Calculated properties

r2SCAN meta-GGA predicts that FHOZn (Pnma) (remark: without LO-TO splitting) has a maximum zone-center phonon frequency (no LO-TO splitting) of 3686 cm⁻¹.